DFT results

compound, space group, method, result
FeCo5Al4, P4/mmm, r2SCAN, volume of the unit cell 113.8 Å³; number of formula units Z 1
SnSiGe2, P-4m2, PBEsol, unit cell volume (4 atoms) 98.48 Å³
Zr2Cr4Co3C3, C2/c, r2SCAN, volume of the conventional unit cell 560.2 Å³; number of formula units Z 4
SrRh2P2, I4/mmm, PBEsol, unit cell volume 178.5 Å³; number of atoms in the cell 10
CaCdGa3, I-4m2, HSE06, cell volume 213.2 Å³; number of atoms in the cell 10
hcp cobalt metal, -, r2SCAN, unit cell volume (2 atoms) 21.20 Å³
Mg4SSeTe2, P4mm, MACE-MPA-0 (machine-learned potential), conventional cell volume 191.4 Å³; number of formula units Z 1; volume per atom 23.92 Å³
InGaAlSb3, P3m1, PBE+D3, cell volume V 381.2 Å³; number of formula units Z 2
rock-salt ScN, Fm-3m, vdW-DF2, cell volume V 97.07 Å³; number of atoms in the cell 8; volume per atom 12.13 Å³
cubic barium dichloride, Fm-3m, r2SCAN0, cell volume V (Z = 4) 393.5 Å³
CdHg2In3Sb3Se3, Cm, HSE06, volume of the unit cell (Z = 2) 777.4 Å³; volume per atom 32.39 Å³
zincblende indium(III) arsenide, -, PET-OMat-S (machine-learned potential), cell volume V (Z = 4) 237.5 Å³
Al2AsSb, R-3m, PET-OMat-S (machine-learned potential), unit cell volume (hexagonal axes) 253.9 Å³; number of atoms in the cell 12
TiWNi2Zn2, P-3m1, AM05, unit cell volume 76.56 Å³; number of atoms in the cell 6
downeyite (selenium(IV) oxide), -, PET-OMat-S+D3(BJ) (machine-learned potential), cell volume (Z = 8) 361.3 Å³; volume per atom 15.06 Å³
KHSe3, P-1, r2SCAN, unit cell volume 287.4 Å³; number of atoms in the cell 10
BaSrZr2O6, P4/mmm, LDA, unit cell volume 140.6 Å³; number of formula units Z 1
EuGeN2, P3m1, PBE, unit cell volume 64.65 Å³; number of atoms in the cell 4; volume per atom 16.16 Å³
Cs6HCl3F2, C2/m, r2SCAN+rVV10, conventional cell volume 810.7 Å³; number of atoms in the cell 24
Li3FeIn2O6, C2/m, HSE06, cell volume V (Z = 2) 247.7 Å³; volume per atom 10.32 Å³
Bi2RuNiO6, P4/mmm, MACE-MPA-0 (machine-learned potential), unit-cell volume (10 atoms) 123.1 Å³
Ca2Ir2Zn3Sn, Cm, r2SCAN, unit cell volume (Z = 2) 320.3 Å³
MnF5, Pnma, r2SCAN+U+rVV10, unit cell volume (Z = 4) 310.3 Å³
Li4Mn2V3Sb3O16, Cm, r2SCAN+U, cell volume V 633.9 Å³; number of formula units Z 2